Simulation summary

Q: What does DFT-PBEsol give for Cd5 S3 Se1 Te1 (space group R3m)?
A: The lowest zone-centre optic mode frequency (negative when imaginary) is 21.93 cm⁻¹.